Calculated properties

compound  space group  case  functional  result
VSb2  Fddd  -  DFT-r2SCAN  DOS(E$_{F}$) (with SOC) 0.36 per eV per atom
Tl$_{3}$InV$_{2}$Cl$_{9}$  C2/m  -  r2SCAN+U+rVV10  formation energy relative to the convex hull 117 meV atom⁻¹; crystallographic density D$_{x}$ 4.57 g/cm3; ΔH$_{f}$ (incl. SOC) -1.230 eV per atom
Fm-3m KBr(110) on F-43m InP(110)  -  -  r2SCAN+rVV10  separation work 0.294 J m-2; shortest distance across the interface 2.82 Å; interface dipole -1.23 eV
RbFe$_{2}$AuI$_{8}$  C2/m  -  r2SCAN+U+rVV10  average volume per atom 40.5 Å³/atom
CrHfC2  I41/amd  -  DFT-PBEsol  electronic density of states near the Fermi level (within about 0.4 eV) 0.644 states/eV per atom; spin polarisation in the vicinity of the Fermi level 49.68 %; largest atomic spin magnetic moment 1.504 Bohr magnetons; magnetocrystalline anisotropy per atom (positive favours an easy axis over an easy plane) -0.007 meV atom⁻¹; magnetocrystalline anisotropy constant K (K > 0 for an easy axis) -0.100 MJ/m³; orbital part of the moment on the most strongly magnetic element -0.001 Bohr magnetons
Mg$_{3}$Ni$_{2}$Pd  P4/mmm  -  DFT-r2SCAN  bulk modulus 99 GPa
ordered Cd$_{0.75}$Hg$_{0.25}$S$_{0.5}$Se$_{0.5}$  R3m  -  DFT-HSE06  lattice parameter a 4.258 Å; c-axis length 41.76 Å; crystallographic density D$_{x}$ 5.774 g/cm3; ⟨d$_{NN}$⟩ 2.582 Å; shortest Cd nearest-neighbour distance 2.550 Å; largest Cd–ligand distance in the first coordination shell 2.664 Å
Pd(AsF$_{6}$)$_{2}$  P$\bar{1}$  (01$\bar{1}$) surface plane, outermost layer F, subsurface F and F, from the bulk band edges  r2SCAN+rVV10  E$_{vac}$ − E$_{CBM}$ 7.62 eV
YMoN$_{3}$  C2/c  -  DFT-HSE06  calculated energy band gap 2.98 eV
Ca5Si2O8(SO4)  Pnma  at 300 K  DFT-r2SCAN  lattice heat conductivity 1.2 W/mK; monoisotopic lattice thermal conductivity 1.2 W/mK; κ$_{L}$ at 100 nm grain size 1.2 W/mK; lattice thermal diffusivity α$_{L}$ 0.56 mm²/s; volumetric heat capacity at constant volume 2.18 MJ/(m³ K)
ScGe2  Cmcm  (150) surface  r2SCAN+rVV10  WF 4.33 eV
Mg2HgTe3  P3m1  -  r2SCAN+rVV10  formation enthalpy -0.73 eV per atom
sodium trifluoroberyllate  C2/c  -  DFT-r2SCAN  electron effective mass along the c axis 0.61 m₀; electron mass parallel to the b-axis 0.62 m₀; effective mass of electrons normal to the (100) plane 0.63 m₀
LaIr$_{3}$Pt$_{2}$  P6/mmm  -  DFT-HSE06  calculated energy band gap 0.00 eV
CsCl-type thallous iodide  Pm$\bar{3}$m  electron carriers  HSE06 + spin-orbit coupling  (PF/τ)_max (300 K) 2.1 ×10¹⁰ W/(m K² s); (PF/τ)_max (600 K) 5.7 ×10¹⁰ W/(m K² s); (PF/τ)_max (900 K) 10 ×10¹⁰ W/(m K² s)
HfNiRuAl  F$\bar{4}$3m  -  DFT-r2SCAN  site-resolved magnetic moment (Ni) 0.35 Bohr magnetons; site-resolved magnetic moment (Ru) 0.17 Bohr magnetons
Mg$_{2}$LaPt$_{2}$  P4/mmm  neutral missing Mg atom, cell size N$_{atoms}$ = 30  DFT-PBEsol  electronic density of states near the Fermi level (within about 0.4 eV) 0.517 states/eV per atom
Pb$_{3}$Cd$_{5}$S$_{8}$  P3m1  -  DFT-r2SCAN  average volume per atom 28.7 Å³/atom
V$_{4}$Mn$_{3}$Os  Pmmm  -  OFR2  crystallographic density D$_{x}$ 9.63 g/cm3; DOS(E$_{F}$) 0.48 per eV per atom
Ba$_{2}$HfMoO$_{6}$  I4/mmm  -  r2SCAN+U  m$_{n}$* parallel to the (001) plane 0.44 m₀
La3CuN  P4/mmm  -  DFT-PBEsol  ħω_p (directional average) 4.600 eV; ħω_p,ab 4.961 eV; Drude ħω_p (c-axis component) 3.774 eV; product of resistivity and electron mean free path, averaged over directions 11.56 10⁻¹⁶ Ω m²; in-plane ρλ product 10.08 10⁻¹⁶ Ω m²; ρ$_{0λ}$ along c 16.36 10⁻¹⁶ Ω m²
ordered W$_{0.5}$Mo$_{0.5}$S$_{1.5}$Se$_{0.5}$  P2/m  2D form, 1 ML  TM  hole conductivity effective mass (directional harmonic mean) 0.499 m₀
BaMn$_{2}$Sb$_{2}$  I4/mmm  at T = 300 K  r2SCAN+rVV10  phonon frequency below which 50% of the heat is carried 45 cm^-1; phonon frequency below which 90% of the heat is carried 99 cm^-1
Au$_{3}$InSbBi  P2$_{1}$/m  (001) surface plane, 8.8 Å thick  rev-vdW-DF2  WF 4.58 eV
Rb$_{2}$PbSe$_{2}$O$_{8}$  R$\bar{3}$m  -  EV93  average ε$_{∞}$ 3.037; polarization-averaged long-wavelength refractive index 1.743; signed birefringence (n$_{ε}$ − n$_{ω}$) -0.091
CsMnCr$_{2}$O$_{8}$  P$\bar{1}$  -  r2SCAN+U  formation energy relative to the convex hull 14 meV atom⁻¹; crystallographic density D$_{x}$ 3.52 g/cm3
YCuO3  Pnma  -  DFT-r2SCAN  G-modulus 66.5 GPa; Young's modulus of elasticity 172 GPa; ν 0.29; crystallographic density D$_{x}$ 5.92 g/cm3; inverse volume compressibility 129 GPa; universal elastic anisotropy index 0.73
manganese tellurite  Pnma  -  r2SCAN+U  maximum spin moment within an atomic sphere 4.26 Bohr magnetons; mean spin splitting ⟨ΔE$_{s}$⟩ of the filled bands (topmost 1 eV) 0.020 eV; mean spin splitting ⟨ΔE$_{s}$⟩ of the empty bands (lowest 1 eV) 0.046 eV; energy of the most stable non-altermagnetic spin configuration with respect to the most stable altermagnetic one 2.9 meV per magnetic atom
Ba3Si6O12N2  P-3  (11-21) surface, ending in N over SiO, from the bulk band edges  DFT-HSE06  E$_{vac}$ − E$_{CBM}$ 1.24 eV
ScCuSnS$_{3}$  P2$_{1}$/m  Cd atom occupying a Cu lattice site, on 1 of 6 sublattice sites  MACE-MPA-0 (machine-learned potential)  ΔE$_{sub}$ 0.54 eV
Li$_{8}$Fe$_{4}$O$_{11}$  P1  -  HSE06, on the structure from r2SCAN+U+rVV10  high-frequency relative permittivity 4.54
Hf3PdCu2Zn3  P-62m  -  PBEsol+DMFT  maximum dynamically screened moment of a d shell in the paramagnetic state 0.006 Bohr magnetons; instantaneous d-shell moment (maximum over sites) 0.700 Bohr magnetons; quasiparticle mass renormalisation 1.001